Simulation summary

GdSi (space group Pnma) by r²SCAN+D3 → spin magnetic moment of Gd 7.20 μB